## scandium indium telluride ScInTe2 [R-3m]
r²SCAN+rVV10 results
volumetric mass density: 5.72 g cm⁻³
energy above the convex hull of competing phases: 21 meV per atom
cohesion energy: 3.96 eV atom⁻¹
DOS(EF): 0.13 per eV per atom

## zirconium titanium rhodium arsenide Zr2TiRh4As4 [Pm]
DFT-r2SCAN results
closest Rh–As contact distance: 2.42 Å
closest Ti–As contact distance: 2.56 Å
closest Zr–As contact distance: 2.83 Å
closest Zr–Rh contact distance: 2.84 Å